crystal  symmetry  method  remark  largest principal value of the conduction-band effective mass tensor [m_e]  hole effective mass in the heaviest direction [m_e]
tetragonal Bi2Nb2O9Pb  I4/mmm  a calculation of effective masses (r²SCAN on HSE06's structure, without spin-orbit coupling)  or more  50  50